Q: What does r²SCAN+rVV10 give for K3PS4 (Pnma)?
A: The mean on site force constant (K) is 32 N/m, the mean on site force constant (P) is 375 N/m and the mean on site force constant (S) is 132 N/m.

Q: What does r²SCAN+rVV10 give for InTeBr (P2₁/c)?
A: The mean on site force constant (In) is 127 N/m, the mean on site force constant (Te) is 109 N/m and the mean on site force constant (Br) is 55 N/m.

Task: estimate the r²SCAN+rVV10 result for Ba₄SnSb₄ (P4₂/nmc).
Answer: mean on site force constant (Ba) 50 N/m, mean on site force constant (Sn) 136 N/m and mean on site force constant (Sb) 66 N/m

Task: estimate the r²SCAN+rVV10 result for GeSb2Te4 (Pbam).
Answer: mean on site force constant (Ge) 62 N/m, mean on site force constant (Sb) 91 N/m and mean on site force constant (Te) 74 N/m

Q: What does r²SCAN+rVV10 give for AgZnGaTe₃ (Cm)?
A: The mean on site force constant (Ag) is 57 N/m, the mean on site force constant (Zn) is 86 N/m, the mean on site force constant (Ga) is 123 N/m and the mean on site force constant (Te) is 121 N/m.

Q: What does r²SCAN give for Ru₂ZrGe (Fm3̄m)?
A: The mean on site force constant (Ru) is 202 N/m, the mean on site force constant (Zr) is 248 N/m and the mean on site force constant (Ge) is 127 N/m.

Q: What does r²SCAN give for Ba₄La₂RuSbO₁₂ (C2/m)?
A: The mean on site force constant (Ba) is 80 N/m, the mean on site force constant (La) is 228 N/m, the mean on site force constant (Ru) is 523 N/m, the mean on site force constant (Sb) is 566 N/m and the mean on site force constant (O) is 153 N/m.

Task: estimate the r²SCAN result for Na₅Ho₄Si₄O₁₆F (I4̄).
Answer: mean on site force constant (Na) 48 N/m, mean on site force constant (Ho) 256 N/m, mean on site force constant (Si) 764 N/m, mean on site force constant (O) 281 N/m and mean on site force constant (F) 90 N/m